DFT results

r2SCAN meta-GGA predicts that Ni₃InSnSe₂ (space group R3̄m) has a CIELAB lightness L* of 74, a CIELAB a* of 2, a b* (CIELAB color) of 0.00 and a chroma in the CIE L*a*b* colour space of 2. r2SCAN meta-GGA predicts that ScTiIr (space group P6̄2m) has a CIELAB lightness L* of 73, a CIELAB a* of 2, a b* (CIELAB color) of -2 and a chroma in the CIE L*a*b* colour space of 3. r2SCAN meta-GGA predicts that ScNbZn4 (space group F-43m) has a CIELAB lightness L* of 77, a CIELAB a* of -2, a b* (CIELAB color) of 4 and a chroma in the CIE L*a*b* colour space of 5. r2SCAN meta-GGA gives BaYSn3 (space group Cmcm) a CIELAB lightness L* of 73, a CIELAB a* of 1, a b* (CIELAB color) of -4 and a chroma in the CIE L*a*b* colour space of 4.